{"formula": "beta-Si3N4", "sg": "P63/m", "case": "C on Si's site next to Mg on Si's site", "xc": "r²SCAN", "remark": "some electrons of C_Si–Mg_Si(-4) may be the host's own; C_Si–Mg_Si(-4) may not be converged", "metastable transition level ε(3-/4-) measured from the VBM [eV]": 4.37}
{"formula": "HfO2", "sg": "Pca21, No. 29", "case": "Y–La defect pair (Y_Hf–La_Hf)", "xc": "HSE06", "metastable acceptor ionization energy (0/-) [eV]": 1.33, "metastable transition level ε(0/-) measured down from the CBM [eV]": 4.76, "metastable transition level ε(-/2-) measured from the VBM [eV]": 0.87, "metastable transition level ε(-/2-) measured down from the CBM [eV]": 5.22}